{"formula": "In2Al2N3As", "sg": "Cmm2", "xc": "PET-OMat-S (machine-learned potential)", "lowest zone-center optical phonon frequency (negative if imaginary) [1/cm]": 81.72}
{"formula": "cubic RhCr2", "sg": "Fd-3m", "xc": "SevenNet-l3i5 (machine-learned potential)", "lowest zone-center optical phonon frequency (negative if imaginary) [1/cm]": 154.5}
{"formula": "HfGeO4", "sg": "I-4m2", "xc": "SevenNet-0 (machine-learned potential)", "lowest zone-center optical phonon frequency (negative if imaginary) [1/cm]": 122.8}
{"formula": "tetragonal Ga3BP4", "sg": "P-4m2", "xc": "DFT (LDA)", "lowest zone-center optical phonon frequency (negative if imaginary) [1/cm]": 91.55}
{"formula": "trigonal ordered Hg0.25Zn0.75Se0.5Te0.5", "sg": "P3m1", "case": "+3% uniaxial strain along [11-20]", "xc": "SevenNet-0+D3(BJ) (machine-learned potential)", "lowest zone-center optical phonon frequency (negative if imaginary) [1/cm]": 22.52}
{"formula": "tetragonal BeO", "sg": "P42/mnm", "case": "+4.5% uniaxial strain along [100], other dimensions held", "xc": "r2SCAN+D3(BJ)", "lowest zone-center optical phonon frequency (negative if imaginary) [1/cm]": 202.2, "relative permittivity εr (electronic contribution, averaged over directions)": 2.895, "mean long-wavelength refractive index": 1.702, "measured": "unstrained BeO (hexagonal, P63mc): refractive index = 1.72 (at 589 nm); unstrained BeO (wurtzite, P63mc): electronic permittivity = 2.95"}
{"formula": "SrBi2O4", "sg": "C2/m", "case": "+2% uniaxial strain along [001]", "xc": "rVV10", "lowest zone-center optical phonon frequency (negative if imaginary) [1/cm]": 36.21}
{"formula": "chalcopyrite GaCuTe2", "case": "+3% uniaxial strain along [100]", "xc": "DFT-PBEsol", "lowest zone-center optical phonon frequency (negative if imaginary) [1/cm]": 55.79}
{"formula": "hexagonal CaBaOSe", "sg": "P63mc", "case": "on the lattice of BaCaOS", "xc": "DFT-r2SCAN", "lowest zone-center optical phonon frequency (negative if imaginary) [1/cm]": 50.84, "relative permittivity εr (electronic contribution, averaged over directions)": 3.961, "mean long-wavelength refractive index": 1.990, "signed birefringence (nε − nω)": -0.013}
{"formula": "cubic CdO", "sg": "Fm-3m", "case": "+1.6% biaxial strain in the (001) plane, other dimensions held", "xc": "DFT-r2SCAN", "lowest zone-center optical phonon frequency (negative if imaginary) [1/cm]": 222.2}
{"formula": "monoclinic TlSeS", "sg": "P21/c", "xc": "PET-OMat-S (machine-learned potential)", "lowest zone-center optical phonon frequency (negative if imaginary) [1/cm]": 20.32}
{"formula": "tetragonal CoMo2Ta3", "sg": "P4/mmm", "xc": "EAM (force field)", "lowest zone-center optical phonon frequency (negative if imaginary) [1/cm]": 80.95}